Calculated properties

| Compound | Symmetry | Theory | Result |
|---|---|---|---|
| AuZn8Ga2 | #12 | DFT-r2SCAN | ⟨V_Bader⟩(Au) 22.0 Å^3; ⟨V_Bader⟩(Zn) 14.9 Å^3; ⟨V_Bader⟩(Ga) 18.1 Å^3 |
| CsNiRhBr6 | #149 | r2SCAN+U+rVV10 | ⟨V_Bader⟩(Cs) 39.3 Å^3; ⟨V_Bader⟩(Ni) 11.1 Å^3; ⟨V_Bader⟩(Rh) 14.5 Å^3; ⟨V_Bader⟩(Br) 33.6 Å^3 |
| C10H8N4O2 | #14 | r2SCAN+rVV10 | ⟨V_Bader⟩(C) 8.5 Å^3; ⟨V_Bader⟩(H) 5.7 Å^3; ⟨V_Bader⟩(O) 13.4 Å^3; ⟨V_Bader⟩(N) 18.3 Å^3 |
| Mg2RhAg2 | #65 | DFT-r2SCAN | ⟨V_Bader⟩(Mg) 5.6 Å^3; ⟨V_Bader⟩(Rh) 26.6 Å^3; ⟨V_Bader⟩(Ag) 24.0 Å^3 |
| MgTiTeO6 | P-31c | DFT-r2SCAN | ⟨V_Bader⟩(Mg) 5.2 Å^3; ⟨V_Bader⟩(Ti) 6.8 Å^3; ⟨V_Bader⟩(Te) 8.3 Å^3; ⟨V_Bader⟩(O) 13.4 Å^3 |
| Zr3Nb2Ge3 | #193 | DFT-r2SCAN | ⟨V_Bader⟩(Zr) 16.9 Å^3; ⟨V_Bader⟩(Nb) 16.0 Å^3; ⟨V_Bader⟩(Ge) 22.1 Å^3 |
| Ag3AuSe3 | #2 | DFT-r2SCAN | ⟨V_Bader⟩(Ag) 19.3 Å^3; ⟨V_Bader⟩(Au) 24.7 Å^3; ⟨V_Bader⟩(Se) 25.5 Å^3 |
| SrCaPdCu | #38 | DFT-r2SCAN | ⟨V_Bader⟩(Sr) 21.4 Å^3; ⟨V_Bader⟩(Ca) 16.3 Å^3; ⟨V_Bader⟩(Pd) 35.3 Å^3; ⟨V_Bader⟩(Cu) 29.4 Å^3 |